First-principles data

r²SCAN, against HSE06's band edges run on ZnTa2O6 in Pbcn, interstitial Zr finished: ionization energy of the deepest defect level, measured from the nearer band edge = 0.59 eV
r²SCAN, against HSE06's band edges run on O₁₆Sn₇Ti in Immm, Beᵢ center finished: ionization energy of the deepest defect level, measured from the nearer band edge = 0.80 eV
r²SCAN, against HSE06's band edges run on Ga2Al8As5P5 in C2, Si on P's site finished: ionization energy of the deepest defect level, measured from the nearer band edge = 0.22 eV, acceptor ionization energy ΔEA from the valence band edge = 0.22 eV, defect capture barrier Eb (classical) = 5.23 eV, photon energy at the acceptor emission maximum = 1.59 eV
r²SCAN+rVV10, against HSE06's band edges run on Mg5Te4Se in P3m1, Li on Mg's site finished: ionization energy of the deepest defect level, measured from the nearer band edge = 0.58 eV, acceptor ionization energy ΔEA from the valence band edge = 0.58 eV